Calculated properties

Within DFT-r2SCAN, Ti4PdBi (space group C2/m) is found to have a magnetisation of 0.070 T and a spin polarisation at Fermi level of 17 %. Within DFT-r2SCAN, rhombohedral Ba2Pt6InAs (space group R-3m, no. 166) is found to have a quadrupole coupling size (In) of 393 MHz, a highest NQR line (In) of 65.4 MHz, a field gradient Vzz (As) of 1.33 ×10²¹ V/m², a field gradient's asymmetry (As) of 0.00, a quadrupole coupling size (As) of 9.99 MHz and a highest NQR line (As) of 5.00 MHz.